DFT results

We ran PET-OMAD-S (machine-learned potential) on AsB3N2 (P3m1) (under 6 GPa) and found that its atomic volume is 8.0 A^3/atom.
We ran HSE06 + spin-orbit coupling on conduction electrons in marcasite-type As2Ru (Pnnm) and found that its maximum S²σ/τ at 300 K is 7.9 ×10¹⁰ W/(m K² s), its maximum S²σ/τ at 600 K is 22 ×10¹⁰ W/(m K² s) and its maximum S²σ/τ at 900 K is 51 ×10¹⁰ W/(m K² s).
When Sb(0001) on N-ended TaN(11−21) (ε-TaN structure) is calculated with r2SCAN+rVV10, the work of separation W_sep is 0.77 J/m², the interfacial work of adhesion (bounded above by 2γ of the metal) is 0.60 J/m², the contact angle θ is 0 ° and the film–substrate separation is 1.74 angstrom.
When glassy Zn28.9Ga8.9Ge6.7O55.6 is calculated with r2SCAN+rVV10 (remark: a learned potential made the glass), the average Born effective charge of Ga is 2.87 e, the average Born effective charge of Ge is 3.29 e, the average Born effective charge of O is -1.96 e and the average Born effective charge of Zn is 2.13 e.
We ran r²SCAN on CSeY2 (R-3m) and found that its shear modulus is 73.2 GPa, its tensile modulus is 178 GPa, its Poisson ratio (ν) is 0.21, its crystallographic density Dx is 5.52 g/cm3, its hydrostatic bulk modulus is 103 GPa and its universal anisotropy is 0.12.
We ran r²SCAN on O3ScTi (Pnma) and found that its formation energy is -3.45 eV per atom.
We ran r²SCAN on Ga12RhSc3 (P4/mmm) and found that its plasma frequency ωp is 4.43 eV, its Fermi velocity vF (rms) is 5.53 ×10⁵ m/s, its ρ0λ product is 14.9 ×10⁻¹⁶ Ω m², its smallest intraband plasma frequency is 3.26 eV, its maximum Drude plasma frequency is 4.91 eV and its figure of merit ρλ along the optimal transport axis is 12.6 ×10⁻¹⁶ Ω m².
When ErFe2B2 (I4/mmm) is calculated with r²SCAN, the high-frequency edge of the phonon DOS is 566 cm-1, the average phonon wavenumber is 311 cm-1, the Debye temperature θD from the average phonon frequency is 596 K, the largest phonon DOS gap is 0 cm-1, the zero-point energy correction is 57.8 meV per atom and the specific isochoric heat capacity cv at T = 298 K is 0.337 J/(g K).